Compound  Symmetry  System  Theory  Result
Y₅IrTe₄  No. 139  -  r²SCAN+rVV10  energy above the hull (EAH) 94 meV/atom; E_coh per atom 5.34 eV atom⁻¹; DOS at the Fermi level 0.51 per eV per atom; unrenormalised electronic heat capacity coefficient 12.1 mJ/(mol K²); mass density 6.81 g/cm3; energy of formation including the spin-orbit interaction -1.393 eV atom⁻¹
Na2In3Ge  Cm  -  DFT-r2SCAN  energy above the hull (EAH) 25 meV/atom; E_coh per atom 2.41 eV atom⁻¹; DOS at the Fermi level 0.26 per eV per atom; unrenormalised electronic heat capacity coefficient 3.60 mJ/(mol K²); mass density 4.95 g/cm3
Ba₂ZnBiAs  No. 36  -  r²SCAN+rVV10  energy above the hull (EAH) 62 meV/atom; E_coh per atom 3.34 eV atom⁻¹; DOS at the Fermi level 0.01 per eV per atom; unrenormalised electronic heat capacity coefficient 0.10 mJ/(mol K²); mass density 6.11 g/cm3; energy of formation including the spin-orbit interaction -0.991 eV atom⁻¹
Pt₃AgB  No. 44  -  DFT-r2SCAN  energy above the hull (EAH) 10 meV/atom; E_coh per atom 5.47 eV atom⁻¹; DOS at the Fermi level 0.30 per eV per atom; unrenormalised electronic heat capacity coefficient 3.50 mJ/(mol K²); mass density 16.35 g/cm3; energy of formation including the spin-orbit interaction -0.222 eV atom⁻¹
Ta₂NbW₂Mo₄  No. 12  -  DFT-r2SCAN  energy above the hull (EAH) 16 meV/atom; E_coh per atom 6.89 eV atom⁻¹; DOS at the Fermi level 0.41 per eV per atom; unrenormalised electronic heat capacity coefficient 8.82 mJ/(mol K²); mass density 13.58 g/cm3; energy of formation including the spin-orbit interaction -0.135 eV atom⁻¹
PdCo₃Si₄  No. 146  -  DFT-r2SCAN  minimum optical phonon frequency ω_min at the Γ point (imaginary modes negative) 141.5 1/cm; αV/3 (300 K) 10.10 ppm/°C; average Grüneisen parameter at 300 K 2.113; Cp(300 K) 179.52 J/(mol K); entropy at 298.15 K 187.68 J/(mol K)
Y₄Mg  No. 166  -  DFT-r2SCAN  energy above the hull (EAH) 74 meV/atom; E_coh per atom 3.61 eV atom⁻¹; DOS at the Fermi level 0.79 per eV per atom; unrenormalised electronic heat capacity coefficient 9.25 mJ/(mol K²); mass density 3.98 g/cm3
Ti₃GaC₂ MAX phase  -  element: Ga  r²SCAN, harmonic  edge wavenumber ratio ν_high/ν_low for the first gap in the r2SCAN lattice vibration spectrum (1 in the absence of a gap) 1.35; zero-point energy (ZPE) calculated with r2SCAN 69.0 meV/atom; phonon entropy at 298 K calculated with r2SCAN 109.2 J/(mol K); centroid of the Ga-projected phonon DOS calculated with r2SCAN 129 1/cm; gallium mean force constant ⟨F⟩ calculated with r2SCAN 80 N/m; square root of the one-axis MSD of gallium atoms at 0 K calculated with the r²SCAN functional 0.0462 Å